Simulation summary

With DFT-r2SCAN, we obtain for Hf2N2Cl [P-3m1] a variation of reflectance R with polarisation at 633 nm of 29 points, a ⟨ε_2^inter⟩ (λ = 800–2500 nm) of 14.8, an average C_abs/V of a small sphere in water (λ = 700–1350 nm) of 22.2 μm² per μm³ and an average C_abs/V of a small sphere in water (λ = 400–700 nm) of 14.6 μm² per μm³.